DFT results

RhSi contact to Si (111), with As segregated at the interface
functional: r²SCAN
interface energy per unit area: 0.93 J/m²

RbKBa₂P₂ (space group P-4m2, #115), superlattice with a 1 + 1 repeat
functional: GGA-PBEsol
average electron effective mass: 0.25 m_e

2D heterostructure HfS₂/PtTeS
functional: r2SCAN+rVV10 with HSE06 band edges
barrier height for electrons going from PtTeS to HfS₂: 0.386 eV

Na₂SbAsTe₄ (space group P2/m, #10)
functional: r2SCAN with spin–orbit coupling
spin splitting of the valence band: 0.00 meV
k-linear spin-splitting coefficient of the valence band: 0.00 eV Å
conduction band spin-splitting energy: 0.00 meV
spin-splitting strength α in the conduction band: 0.00 eV Å